DFT results

Calculations on LaRh2O6 in P-31m (-1.2% biaxial strain in the (10-10) plane) with PBEsol+DMFT yield a largest lasting moment of a d shell in the paramagnet of 0.553 μB, a largest instantaneous moment of a d shell of 1.490 μB and a mass enhancement of the quasiparticles of 1.461.
With DFT-r2SCAN, we obtain for Ca$_{2}$Zn$_{2}$Al in C2/m an energy of formation of -0.30 eV/atom.
Calculations on Ba2LaCu3O7 in Pmmm with DFT-r2SCAN yield a shear modulus of 62.1 GPa, a Young's modulus of 160 GPa, a Poisson ratio of 0.29, a density of 6.64 g/cm³, a hydrostatic bulk modulus of 122 GPa and a universal anisotropy index of 0.26.
With DFT-PBEsol, we obtain for Au$_{3}$Si in Pmmm (remark: doubtful) a lattice constant c of 5.538 Å.
Calculations on elpasolite Cs$_{2}$NaLuF$_{6}$ with r2SCAN shifted to the HSE06 gap yield a refractive index at long wavelengths of 1.49, an electronic permittivity of 2.23, a refractive index at 589 nm of 1.50, a Abbe number of 100, an onset of direct absorption at 1 per μm of 9.16 eV and a calculated onset above band gap of 0.12 eV.
Calculations on Ca substituting for Cd (CaCd) in rocksalt CdS (substitution level 1/16) with optPBE-vdW yield a substitution energy of -3.45 eV.
With PBEsol+DMFT, we obtain for the (110) surface of YScRhPt in P4mm (4.7 Å film) a largest lasting moment of a d shell in the paramagnet of 0.048 μB, a largest instantaneous moment of a d shell of 1.165 μB and a mass enhancement of the quasiparticles of 1.017.
With HSE06+BSE, we obtain for C$_{3}$H$_{12}$GaN in R3m (P = 6 GPa) a binding energy of the lowest direct exciton of 1.336 eV, an energy of the lowest bright exciton of 5.583 eV and a refractive index at 589 nm with excitons of 1.840.
Calculations on Mn substituting for vanadium (Mn$_\text{V}$) in tetragonal ZnV$_{2}$O$_{4}$ (substitution level 1/8) with PBEsol+DMFT yield a largest lasting moment of a d shell in the paramagnet of 4.681 μB and a largest instantaneous moment of a d shell of 4.716 μB.
With SevenNet-l3i5 (machine-learned potential), we obtain for Y$_{2}$Pt$_{2}$Ga$_{3}$ in C2/m (remark: without LO-TO splitting) a top optical phonon of 185 cm-1.
Calculations on ScSbPo$_{3}$ in R3m with HSE06+D3 yield a net moment of 0.00 μB/atom.
With MACE-MPA-0 (machine-learned potential), we obtain for MgZr$_{3}$P in Pm-3m an energy of formation of -0.28 eV/atom.
With DFT-HSE06, we obtain for Ra$_{2}$NiPuO$_{6}$ in Fm-3m a calculated band gap of 2.39 eV.
Calculations on epsilon1-Cu$_{3}$Ge (+1.6% uniaxial strain parallel to [010]) with DFT-PBEsol yield a density of states within about 0.2 eV of the Fermi level of 0.272 states/eV per atom, an energy relative to the unstrained cell of 0.781 meV/atom and a uniaxial stress, positive in tension of 1.554 GPa.
Calculations on HfZr$_{2}$N$_{3}$ in P-6m2 with PET-MAD-S 1.6 (machine-learned potential) yield an energy of formation of -1.96 eV/atom.
Calculations on AgPS$_{3}$ in C2/m with r2SCAN+rVV10 yield a shear modulus of 11 GPa and a Young's modulus of 28 GPa.
With r2SCAN+rVV10, we obtain for AcHIBr in R3m a mean Bader basin volume (Ac) of 24.1 Å³, a mean Bader basin volume (H) of 10.0 Å³, a mean Bader basin volume (I) of 47.0 Å³ and a mean Bader basin volume (Br) of 38.7 Å³.
Calculations on Sr$_{4}$LaO(BO$_{3}$)$_{3}$ in Cm with DFT-r2SCAN yield an energy above hull of 9 meV/atom, a cohesive energy of 6.39 eV/atom and a density of 4.31 g/cm³.
With DFT-r2SCAN, we obtain for the (112) surface plane of BaPdF$_{4}$ in I4/mcm (F termination above 2 F, from the bulk band edges) a surface ionization energy of 6.47 eV.
With DFT-r2SCAN, we obtain for Ba$_{3}$Zn$_{2}$In$_{3}$ in C2/m a mean Bader basin volume (Ba) of 31.7 Å³, a mean Bader basin volume (Zn) of 24.2 Å³ and a mean Bader basin volume (In) of 41.1 Å³.
With r2SCAN+rVV10, we obtain for C$_{9}$H$_{13}$ClN$_{2}$O$_{6}$ in P2$_{1}$ an electron mass (along b) of 2.7 m_e.
With DFT-HSE06, we obtain for Cd$_{4}$SSe$_{3}$ in Pm (under biaxial strain of -1.6% in the (001) plane) a longest distance from S to its first shell of neighbours of 2.563 Å and a strain normal to the (001) plane of 1.715 %.
Calculations on InOAt in Pmmn with r2SCAN+rVV10 shifted to the HSE06 gap yield a refractive index at long wavelengths of 2.40, an electronic permittivity of 5.75, a refractive index at 589 nm of 2.54, a birefringence at long wavelengths of 0.472, a birefringence at 589 nm of 0.593 and an onset of direct absorption at 1 per μm of 1.45 eV.
With r2SCAN with HSE06 band edges, we obtain for Er substituting for Ba (ErBa) in BaAlNbO$_{5}$ in C2/c (remark: further charges may be stable) a unpaired electrons outside 4f shells (charge +1) of 0.00 and a unpaired electrons outside 4f shells (charge 0) of 1.
With DFT-r2SCAN, we obtain for Dy2Ni3B6 in Cmmm a reflectance (450 nm) of 47 %, a reflectance (550 nm) of 51 %, a reflectance (633 nm) of 58 % and a reflectance (650 nm) of 59 %.
With r2SCAN+rVV10 shifted to the HSE06 gap, we obtain for Al$_{2}$SbAs in P-4m2 a calculated onset above band gap of 0.38 eV, an onset of direct absorption at 10 per μm of 3.02 eV, a direct absorption at 589 nm of 1.2 per μm and an efficiency of an ideal solar cell 0.5 μm thick by direct absorption of 21.2 %.
Calculations on non-crystalline Si$_{0.78}$B$_{0.12}$Al$_{0.1}$O$_{1.47}$N$_{0.28}$ with r2SCAN+rVV10 (remark: a learned potential made the glass) yield a density of 2.381 g/cm³, a Young's modulus of 86.794 GPa, a mean coordination of the cations of 3.852, a mean bond length of 1.633 Å and a formation energy of -2.562 eV/atom.
With HSE12s, we obtain for LaAl$_{2}$Sb in P4/mmm a volume of 24.0 Å³/atom.
With DFT-PBEsol, we obtain for Zn$_{4}$STe$_{3}$ in P3m1 an elastic constant C13 of 31.38 GPa, an elastic constant C33 of 108.1 GPa, an elastic constant C44 of 20.44 GPa, a Poisson's ratio (Hill average) of 0.304, a longitudinal speed of sound in a polycrystal of 3.985 km/s and a transverse speed of sound in a polycrystal of 2.115 km/s.
Calculations on Er2(SO4)3 in Pbcn with DFT-r2SCAN yield a mean Bader basin volume (Er) of 12.9 Å³, a mean Bader basin volume (S) of 3.4 Å³ and a mean Bader basin volume (O) of 17.5 Å³.
With r2SCAN with spin–orbit coupling, we obtain for CB electrons in Ag$_{3}$CuS$_{2}$ in I4$_{1}$/a a highest power factor over relaxation time (300 K) of 10 ×10¹⁰ W/(m K² s), a highest power factor over relaxation time (600 K) of 27 ×10¹⁰ W/(m K² s) and a highest power factor over relaxation time (900 K) of 46 ×10¹⁰ W/(m K² s).
Calculations on CsSr$_{2}$PaO$_{5}$ in Immm with DFT-r2SCAN yield an electrons per atom (filled shells, Cs 5p) of 5.9, a band centre from the valence band top (filled shells, Cs 5p) of -7.46 eV, an electrons per atom (filled shells, Pa 6d) of 1.7, a band centre from the valence band top (filled shells, Pa 6d) of -2.56 eV, an electrons per atom (filled shells, Pa 5f) of 1.6 and a band centre from the valence band top (filled shells, Pa 5f) of -1.33 eV.